First-principles data

When YScMg₂Ag₄ (space group R3̄m) is calculated with r²SCAN, the electric field gradient Vzz at Mg is 0.14 ×10²¹ V/m², the η of the EFG at Mg is 0.00, the size of the Mg NMR quadrupolar coupling CQ is 0.686 MHz and the maximum magnesium nuclear quadrupole resonance (NQR) frequency is 0.206 MHz.
When C₁₄H₁₆AlNS₂ (space group P1̄) is calculated with r2SCAN+rVV10, the electric field gradient Vzz at N is -4.56 ×10²¹ V/m², the η of the EFG at N is 0.86, the size of the N NMR quadrupolar coupling CQ is 2.26 MHz, the maximum nitrogen nuclear quadrupole resonance (NQR) frequency is 2.18 MHz, the electric field gradient Vzz at Al is 6.68 ×10²¹ V/m² and the η of the EFG at Al is 0.16.
We ran r2SCAN+rVV10 on CsHg₅Cl₁₁ (space group C2/m) and found that its electric field gradient Vzz at Cs is -7.16 ×10²¹ V/m², its η of the EFG at Cs is 0.65, its size of the Cs NMR quadrupolar coupling CQ is 0.594 MHz and its maximum cesium nuclear quadrupole resonance (NQR) frequency is 0.122 MHz.
When Ba₃Au₃In (space group C2/m) is calculated with r²SCAN, the electric field gradient Vzz at In is -6.52 ×10²¹ V/m², the η of the EFG at In is 0.49, the size of the In NMR quadrupolar coupling CQ is 122 MHz and the maximum indium nuclear quadrupole resonance (NQR) frequency is 19.9 MHz.